DFT results

PtAlSn [F-43m, no. 216] / DFT (r2SCAN) / unscreened Drude plasma energy 7.21 eV / lowest plasmon frequency 15.62 eV / −ε′/ε″ (633 nm) 0.62 / total solar absorptance of an opaque surface 35 % / daylight transmittance of a 10 nm film 59 % / mean imaginary part of the interband dielectric function from 800 to 2500 nm 8.9
CsCl-type RhIn [Pm-3m, no. 221] / hybrid DFT (HSE06) / D(E) averaged from about 0.4 eV below to about 0.4 eV above EF 0.393 states/eV per atom
Ni3ZnN [Pm-3m] / DFT (r2SCAN) / density of electronic states at εF 0.48 per eV per atom
CaAg16In15Se16S15At [P1, no. 1] / HSEsol / formation energy -0.56 eV atom⁻¹
MnCr2SbO8 [Cmmm, no. 65] / DFT (r2SCAN) / TC 218 K / MFA critical temperature Tc 356 K / ΘCW 21 K / spin-wave bandwidth 147 meV
Ca5Bi3F [I4/mcm], Dy on Ca's site, site 4c at 0 0 0 / hybrid DFT (HSE06) (remark: 4f levels left out) / (+1/0) donor level above the valence band 0.42 eV / (+1/0) donor level below the conduction band 0.00 eV
CsAgCl2, (001) film, about 11 Å thick, with Au for the outermost Ag / DFT (r2SCAN) / conduction band minimum below the vacuum level 3.34 eV
Mo4PdAuN2 [P2/m, no. 10] / DFT (r2SCAN) / total magnetic moment per atom 0.00 μB per atom
Na3Zn [Fm-3m, no. 225] / DFT (r2SCAN) (remark: without LO-TO splitting) / highest Γ-point phonon frequency 154 cm⁻¹
Cu4Au2Zn [I4/mmm] / DFT (r2SCAN) / avg. Bader charge (Cu) 0.18 e / avg. Bader charge (Au) -0.58 e / avg. Bader charge (Zn) 0.43 e
Ba2ScGaS5 [Cmc21, no. 36], temp. 600 K / r2SCAN+rVV10 / median phonon mean free path for heat conduction 14 nm / median phonon group velocity (heat-carrying modes) 2.2 km s⁻¹ / median lifetime of heat-carrying phonons 5.8 ps
Eu5Pd2 [C2/c, no. 15], 151Eu nuclear gamma resonance (NGR) spectrum / DFT (r2SCAN) / mean isomer shift δ with respect to EuF3 -4.9 mm/s